Formula & Symmetry & Functional & Interband imaginary permittivity ε″ at 0.5 eV & Interband imaginary permittivity ε″ at 0.75 eV & Interband imaginary permittivity ε″ at 1 eV & Interband imaginary permittivity ε″ at 1.25 eV & Interband imaginary permittivity ε″ at 1.5 eV & Interband imaginary permittivity ε″ at 2 eV \\
\hline
GaRh$_2$LaSi & P4/nmm, #129 & r2SCAN & 54 & 45 & 32 & 26 & 20 & 15 \\